At the r²SCAN+rVV10 level, Cs10Po4Se (I4/m) shows an energy above the ground-state hull of 29 meV per atom, an energy of cohesion of 2.49 eV atom⁻¹, a D_calc of 4.24 g/cm³ and a formation energy with SOC of -1.096 eV atom⁻¹. At the r²SCAN level, K3TcO2(CN)4 (P-1) shows an energy above the ground-state hull of 194 meV per atom, an energy of cohesion of 5.16 eV atom⁻¹ and a D_calc of 2.18 g/cm³. At the r²SCAN+U level, CrV2O5 (Cc) shows an energy above the ground-state hull of 0.0 meV per atom and a D_calc of 4.78 g/cm³. At the r²SCAN level, NaLiTiN2 (C2/m) shows an energy above the ground-state hull of 34 meV per atom, an energy of cohesion of 4.44 eV atom⁻¹ and a D_calc of 2.77 g/cm³. At the r²SCAN level, Cu2CoGeSe4 (Pmn21) shows an energy above the ground-state hull of 20 meV per atom, an energy of cohesion of 3.62 eV atom⁻¹ and a D_calc of 5.58 g/cm³. Experimentally, Cu2CoGeSe4 (orthorhombic) has a density of 5.58 g/cm³ (calculated from X-ray cell). At the r²SCAN+U+rVV10 level, FeF3·9H2O (R3) shows an energy above the ground-state hull of 7 meV per atom and a D_calc of 1.67 g/cm³. At the r²SCAN+rVV10 level, C16H24Cl6N2Pt (P-1) shows an energy above the ground-state hull of 91 meV per atom, an energy of cohesion of 4.42 eV atom⁻¹, a D_calc of 2.05 g/cm³ and a formation energy with SOC of -0.277 eV atom⁻¹. At the r²SCAN level, CaTiS3 (Pnma) shows an energy above the ground-state hull of 66 meV per atom, an energy of cohesion of 4.94 eV atom⁻¹ and a D_calc of 3.07 g/cm³. According to r²SCAN+rVV10, BaAlSbSe4 (P21/m) has an energy above the ground-state hull of 97 meV per atom, an energy of cohesion of 3.93 eV atom⁻¹, a D_calc of 4.84 g/cm³ and a formation energy with SOC of -1.130 eV atom⁻¹. At the r²SCAN level, YbWN3 (C2/c) shows an energy above the ground-state hull of 14 meV per atom, an energy of cohesion of 5.88 eV atom⁻¹, a D_calc of 8.83 g/cm³ and a formation energy with SOC of -1.018 eV atom⁻¹. At the r²SCAN level, Pb2TeO5 (C2/c) shows an energy above the ground-state hull of 0.0 meV per atom, an energy of cohesion of 4.02 eV atom⁻¹, a D_calc of 8.70 g/cm³ and a formation energy with SOC of -1.167 eV atom⁻¹. In experiments on it, the density is 8.806 g/cm³ (ottoite, calculated from X-ray cell). According to r²SCAN, Ba6NiZn (P-31c) has an energy above the ground-state hull of 60 meV per atom, an energy of cohesion of 2.30 eV atom⁻¹ and a D_calc of 3.76 g/cm³.